Computed values

| compound | symmetry | case | method | electronic specific-heat coefficient γ [mJ/(mol K²)] |
|---|---|---|---|---|
| CaMn2C2 | Fddd | - | PBEsol+DMFT | 25.120 |
| Ti3SiC | Pm-3m | - | PBEsol+DMFT | 12.340 |
| IrCo5Pt2 | Amm2 | - | PBEsol+DMFT | 135.52 |
| (0 0 1)-oriented HfTiN surface | C2/m | d_slab = 4.8 Å | PBEsol+DMFT | 3.336 |